Computed values

Formula	Space group	Theory	Refractive index at 589 nm (at 19° from c)	Refractive index at 589 nm (at 57° from a)	Refractive index at 589 nm (along b)
Rb2H3PO8Se	Pc	r2SCAN shifted to the HSE06 gap	1.53	1.56	1.57